CeTe3 (Cmcm)
functional: AM05
spin moment of Ce: 0.67 μB

RhCeAs (Pnma, No. 62)
functional: PBE0
spin moment of Ce: 0.99 μB